Calculated properties

Within the Boltzmann equation for a metal (on r2SCAN's electron-phonon coupling, with PBEsol's spin-orbit correction), NbW2B4 in Immm is found to have an electron MFP at 300 K (r²SCAN, incl. SOC correction if any) of 6.5 nm, a ρph(300 K) from r2SCAN with any SOC correction of 16.61 micro-ohm cm, an electrical resistivity of a square nanowire 8 nm wide at 300 K (r2SCAN, with any SOC correction) of 26.3 micro-ohm cm, a Drude scattering time τ at 300 K of 8.07 fs, a maximum-to-minimum directional resistivity ratio from r2SCAN with any spin-orbit coupling correction of 1.19 and a phonon-limited resistivity at 300 K along the most conductive direction (r2SCAN, with any spin-orbit correction) of 15.15 micro-ohm cm.
Within phonons alone in r2SCAN, at 300 K, beta-Nb₂N in P3̄1m, #162 is found to have an electron MFP at 300 K (r²SCAN, incl. SOC correction if any) of 5.0 nm and a ρph(300 K) of 32.86 micro-ohm cm. When Nb2N (phase not stated) is measured, the resistivity is 142 μΩ cm (293 K).